DFT results

HISS gives InAl2BAs4 in No. 160 a calculated widest gap near the Fermi level of 0.364 eV and a calculated gap between filled and empty levels of 0.364 eV.

r2SCAN+rVV10 predicts that Sr3As2F in No. 15 has an electrons per atom (filled shells, As 4s) of 1.8, a band centre from the valence band top (filled shells, As 4s) of -9.22 eV, an electrons per atom (filled shells, As 4p) of 4.7, a band centre from the valence band top (filled shells, As 4p) of -1.15 eV, an electrons per atom (filled shells, F 2p) of 5.8 and a band centre from the valence band top (filled shells, F 2p) of -6.25 eV.